First-principles data

rock-salt HfN (Fm-3m) was studied in PET-OMAD-S (machine-learned potential), where its volume of the conventional unit cell equals 90.94 Å³, its number of atoms in the cell equals 8 and its volume per atom equals 11.37 Å³.

RuCoSi4 (R-3m) was studied in r2SCAN, where its cell volume (hexagonal axes, Z = 6) equals 491.5 Å³.

Within PBEsol, Ni2GeSi (Pmc2_1) is found to have a cell volume of 99.86 Å³ and a number of formula units Z of 2.

Within r2SCAN+rVV10, L12 CrCo3 (Pm-3m) is found to have a cell volume (4 atoms) of 42.89 Å³.

Within r2SCAN, MgTa2N4 (P-3m1) is found to have a unit cell volume of 87.57 Å³ and a number of formula units Z of 1.

CuAgIn2 (Amm2) was studied in r2SCAN, where its conventional cell volume (Z = 2) equals 154.3 Å³.

Within r2SCAN, CsH2P (Amm2) is found to have a unit-cell volume (8 atoms) of 180.1 Å³.

Within r2SCAN+rVV10, ZnSn2Br6 (C2/c) is found to have a unit cell volume of 1181 Å³ and a number of atoms in the cell of 36.

Within BEEF-vdW, SrPd2In (R-3m) is found to have a cell volume (hexagonal axes) of 298.4 Å³, a number of formula units Z of 3 and a volume per atom of 24.86 Å³.

AgCuSn (I4mm) was studied in PBEsol, where its unit cell volume (Z = 2) equals 103.5 Å³.

MgAg2GeO4 (I-4) was studied in SevenNet-0 (machine-learned potential), where its cell volume (Z = 2) equals 228.9 Å³.

CoPt2Al5 (I4/mmm) was studied in MACE-MPA-0 (machine-learned potential), where its unit-cell volume (16 atoms) equals 229.3 Å³.